DFT results

1. Y2H2Se [P-3m1]: DFT (r2SCAN) unit-cell volume 82.80 Å³, number of atoms in the cell 5
2. Cu₅Ta [P6̄2m]: EAM (force field) unit cell volume (6 atoms) 74.18 Å³
3. NbTiCN [R3̄m]: PET-OMAD-S (machine-learned potential) unit cell volume (hexagonal axes) 245.5 Å³, number of formula units Z 6
4. HfSn₂GeN₄ [Cm]: DFT (r2SCAN) volume of the conventional unit cell (Z = 2) 246.2 Å³, volume per atom 15.39 Å³
5. Fe₂Sr₂LiN₃ [C2/c]: DFT (r2SCAN) volume of the unit cell 489.0 Å³, number of formula units Z 4
6. Pu₂KBr₅ [Immm]: r²SCAN+rVV10 volume of the unit cell 483.4 Å³, number of atoms in the cell 16
7. Cd2PbSSeTe [I4mm]: DFT (LDA) unit cell volume (12 atoms) 288.4 Å³
8. Cu5In [P-62m]: SevenNet-0 (machine-learned potential) cell volume V 81.05 Å³, number of atoms in the cell 6, volume per atom 13.51 Å³
9. AlLi₃F₆ [C2/m]: DFT (r2SCAN) volume of the conventional unit cell (20 atoms) 190.0 Å³, volume per atom 9.500 Å³
10. Mg2ZrTiNi4Bi4 [I-4]: hybrid DFT (HSE06) unit-cell volume 463.1 Å³, number of atoms in the cell 24
11. ZrSrSbAsO₈ [Cm]: DFT (r2SCAN) volume of the conventional unit cell (Z = 2) 373.5 Å³
12. Ge₂Pb₃C₃Sn₂ [R3m]: AM05 volume of the unit cell (hexagonal axes) 658.6 Å³, number of formula units Z 3
13. wurtzite InN [P63mc]: LAK volume of the unit cell 64.56 Å³, number of formula units Z 2, volume per atom 16.14 Å³
14. V₄CrLiO₁₂ [C2/c]: r²SCAN+U unit cell volume 775.4 Å³, number of formula units Z 4, volume per atom 10.77 Å³
15. PtTi₃S₈ [R3̄m]: PET-MAD-S 1.6+D3(BJ) (machine-learned potential) cell volume V (hexagonal axes, Z = 3) 699.0 Å³
16. TiMn₂O₆ [P1]: r²SCAN+rVV10 unit-cell volume 173.0 Å³, number of formula units Z 2, volume per atom 9.610 Å³